Calculated properties

When ThOSe(001) covered by AlInP2(001) [zincblende (100)] is calculated with r2SCAN+rVV10, the work of separation W_sep is 0.79 J m-2, the minimum interfacial distance is 2.84 angstrom and the interface dipole is -0.37 eV.
We ran r²SCAN on Ti4AlGe6Si (I-4m2) and found that its elastic constant C11 is 253 GPa, its elastic constant C12 is 94.5 GPa, its elastic constant C13 is 54.6 GPa, its elastic constant C33 is 197 GPa, its elastic constant C44 is 88.4 GPa and its elastic constant C66 is 121 GPa.
We ran r²SCAN on MoRh2Pt2 (C2/m) and found that its K0 is 285 GPa.
When a (10-10)-oriented Cd2TeSe surface (P3m1) (CdSe-terminated, with CdTe beneath, from the bulk band edges) is calculated with HSE, the surface ionization energy is 5.8 eV.
We ran r²SCAN on Ti2MoGa (P4/mmm) and found that its CIE L* is 79, its redness (a*) is 0.00, its b* value is -1 and its CIELAB chroma C* is 1.
When KPb4LaSe6 (I41/amd) (temperature: 600, bands: hse06, doping: 19) is calculated with Boltzmann transport at a constant relaxation time (r2SCAN's bands fitted to HSE06's, with spin-orbit coupling), the S (ne = 10¹⁹ cm⁻³, T = 600 K, constant τ) is -312 μV/K, the electron conductivity effective mass at 600 K and a carrier concentration of 10¹⁹ cm⁻³ is 0.28 m₀, the electron Fermi-surface complexity factor (carrier density 10¹⁹ cm⁻³, T = 600 K) is 2.8, the maximum n-type power factor at 600 K (τ = 10 fs) is 17.9 μW/(cm K²), the doping-optimised n-type power factor along the most favourable axis at 600 K for a 10 fs scattering time is 25.9 μW/(cm K²) and the ratio of the maximum n-type power factor along the best axis to the worst-axis power factor at the same carrier concentration and 600 K is 13.8.
We ran r2SCAN with HSE06 band edges on F on O's site in Li8PbO6 (R-3) (in the growth that favours it most) and found that its defect formation energy ΔHD,q (q = +1, EF = EV) is -1.47 eV, its defect formation energy ΔHD,q (q = 0, EF = EV) is 1.74 eV and its defect formation energy ΔHD,q (q = -1, EF = EV) is 5.14 eV.
We ran r2SCAN+rVV10 on Rb5GdO4 (Pmmn) and found that its electron effective mass along the a axis is 0.45 m₀, its electron effective mass along the b axis is 0.47 m₀ and its electron effective mass along c is 0.50 m₀.
When gallium(II) oxide (GaO) (P42/m) is calculated with r2SCAN with independent particles and HSE06's gap, the constringence is 19.6, the polarization anisotropy of the absorption onset is 1.32 eV, the independent-particle electronic dielectric constant is 3.55, the theoretical maximum solar cell efficiency for a film 500 nm thick is 0.2 % and the linear absorption coefficient at a wavelength of 589 nm is 0.00 per μm.
When the 121Sb Mössbauer spectrum of CoRh3Sb4 (Pm) is calculated with r²SCAN, the mean isomer shift δ with respect to InSb is 1.07 mm/s.
We ran PBE0+SOC on Pb3SnS2Se2 (Cmmm) and found that its average volume per atom is 27 A^3/atom.
When In2Ga6Al (Cmmm) is calculated with r²SCAN, the DOS at the Fermi level is 0.39 per eV per atom.
When V_B in Ca3SbBO3 (P63/mmc) is calculated with r2SCAN with HSE06 band edges (remark: further charges may be stable), the 0–0 transition energy for electron capture starting from charge state -2 is 1.89 eV, the relaxation energy for electron capture in charge state -2 is 0.73 eV, the mean energy of the phonons coupled to electron capture by a center of charge -2 is 55 meV, the S (Huang–Rhys, lower bound) for e⁻ capture at q = -2 is 13.2, the classical nonradiative multiphonon (NMP) barrier for electron capture in charge state -2 is 0.46 eV and the luminescence peak if a centre of charge -2 captures an electron radiatively is 1.16 eV.
When H_i in Li3Zn2SbO6 (C2/m) (in the growth regime where the defect forms most readily) is calculated with r2SCAN with HSE06 band edges, the defect formation energy ΔHD,q (q = +1, EF = EV) is -1.73 eV and the defect formation energy ΔHD,q (q = -1, EF = EV) is 6.37 eV.
When LuHfNO2 (Imma) is calculated with GGA-PBEsol (remark: doubtful: two programs disagree under PBEsol), the E_form is -2.8 eV atom⁻¹.
We ran GGA-PBEsol on Pb6CdSTe6 (R3m) ((0001) in-plane biaxial strain of -1.5%) and found that its elastic strain energy is 2.896 meV per atom and its mean in-plane stress (negative in compression) is -1.003 GPa.
We ran HSE on Ga_Ge in alpha-quartz germanium oxide (P3121) and found that its full width at half maximum of the emission band at 300 K for electron capture at charge 0 is 0.75 eV.
We ran r2SCAN+rVV10 shifted to the HSE06 gap on C2H3CdCl2N3S (P21/c) and found that its RI (long-wavelength limit) is 1.84, its optical dielectric constant is 3.37, its optical constant n at 589 nm is 1.87, its double refraction at long wavelengths is 0.219, its Δn(589 nm) is 0.241 and its constringence is 31.
We ran r²SCAN on Cu4BiP10 (R3m) and found that its bare Drude plasma energy is 2.51 eV, its minimum unscreened ħω_p over polarizations is 1.98 eV, its lowest plasmon frequency is 18.38 eV, its solar absorptance of an opaque sample is 60 %, its daylight transmittance of a 10 nm film is 36 % and its spectral width of the hyperbolic regime is 0.00 eV.
We ran r²SCAN on Cu2FeSiSe4 (Fmm2) and found that its highest spin moment of any atom is 3.363 μB.
We ran r²SCAN on CaGaAs (Pnma) and found that its worst-axis ρ0λ is 276 ×10⁻¹⁶ Ω m².
We ran r2SCAN+rVV10 on PdS2O5 (C2/c) (+1.2% biaxial strain in the (010) plane) and found that its average volume per atom is 14 A^3/atom.
We ran HSE on the Sr_Hf–Sn_Hf pair in baddeleyite-type hafnium dioxide and found that its complex binding energy (energy released on pairing) for (Sn_Hf-Sr_Hf)⁻² from Sn_Hf⁰ + Sr_Hf⁻² is 0.20 eV.
When NdNiSi2 (Cmcm) is calculated with r²SCAN, the CIE L* is 75, the redness (a*) is 1, the b* value is 2 and the CIELAB chroma C* is 3.
When Cs4Au2SbP (Amm2) is calculated with r²SCAN, the static relative permittivity is 13.
We ran r²SCAN on TaPd2Cu2 (C2/m) and found that its plasma energy ħω_p is 3.75 eV, its RMS Fermi velocity is 5.15 ×10⁵ m/s, its electrical resistivity times electron MFP is 19.5 ×10⁻¹⁶ Ω m², its minimum plasma frequency is 2.53 eV, its ωp,max is 4.34 eV and its resistivity–mean free path product along the best axis is 14.9 ×10⁻¹⁶ Ω m².
We ran r²SCAN on Y2MgAl2 (P4/mbm) and found that its imaginary part of the interband dielectric function at 0.5 eV is 53, its imaginary part of the interband dielectric function at 0.75 eV is 55, its imaginary part of the interband dielectric function at 1 eV is 35, its imaginary part of the interband dielectric function at 1.25 eV is 23, its imaginary part of the interband dielectric function at 1.5 eV is 14 and its imaginary part of the interband dielectric function at 2 eV is 15.
When C7H7NO3 (P-1) is calculated with HSE, the theoretical Eg (direct) is 3.23 eV and the theoretical band gap including spin-orbit coupling is 3.06 eV.
When MnNi4Ga3 (P4/mmm) is calculated with r²SCAN, the average energy of a set of vacancies is 0.34 eV.
When NbMo3Se6Te2 (P3m1) is calculated with r2SCAN+D3(BJ), the average volume per atom is 22 A^3/atom.
When CdH12TeO9 (R3) (under 4.5 GPa pressure) is calculated with DSH, the theoretical VBM–CBM gap is 7.7 eV.
When magnesium carbodiimide (MgCN2) (C2/m) is calculated with r²SCAN (remark: doubtful: two programs disagree under PBEsol), the orientation-averaged phonon thermal conductivity at 300 K is 29.34 W/m·K and the average lattice thermal conductivity of the isotopically pure crystal at 300 K is 30.39 W/m·K.